First-principles data

CoCr2YC (P4/mmm) by DFT (r2SCAN) (remark: doubtful: the cell isn't fully relaxed) → unit cell volume (5 atoms) 66.99 Å³
Rh2Y (Fd-3m) by DFT-PBEsol → unit cell volume 412.3 Å³, number of formula units Z 8
ZnPt6Li (P4/mmm) by PET-OMAD-S (machine-learned potential) → unit cell volume (8 atoms) 113.9 Å³
KAl3S2O14H6 (R-3m) by AM05 → unit cell volume (hexagonal axes, Z = 3) 744.1 Å³
ZrAg2Se3 (C2/m) by r²SCAN+rVV10 → unit cell volume (24 atoms) 531.4 Å³
NbHfF6 (Fm-3m) by vdW-DF3-opt2 (remark: doubtful: a missing or small moment may come from starting with too little spin, or none) → unit cell volume 570.1 Å³, number of formula units Z 4, volume per atom 17.82 Å³
In4AsPBi2 (I-4) by DFT (r2SCAN) → unit cell volume 516.3 Å³, number of formula units Z 2
PtMoSi (Cmmm) by DFT-PBEsol → unit cell volume 173.1 Å³, number of formula units Z 4
zinc blende HgTe by DFT (LDA) → unit cell volume (8 atoms) 266.4 Å³, volume per atom 33.30 Å³
ScInNAs (P3m1) by DFT-PBE → unit cell volume (Z = 1) 83.51 Å³
NiCu3 (C2/m) by hybrid DFT (HSE06) (remark: doubtful) → unit cell volume (Z = 2) 94.48 Å³, volume per atom 11.81 Å³
CuRuCaSi2 (C2) by DFT (r2SCAN) → unit cell volume 494.6 Å³, number of atoms in the cell 30
Mg5CdZn4Sn2 (I4/mmm) by hybrid DFT (HSE06) → unit cell volume 482.7 Å³, number of formula units Z 2
SiGe (P3m1) by GFN1-xTB (tight binding) → unit cell volume 276.7 Å³, number of formula units Z 6
InCaSeS (R3m) by DFT (LDA) → unit cell volume (hexagonal axes, 12 atoms) 281.0 Å³
Mn2HoGe2 (I4/mmm) by DFT (r2SCAN) → unit cell volume (Z = 2) 178.5 Å³, volume per atom 17.85 Å³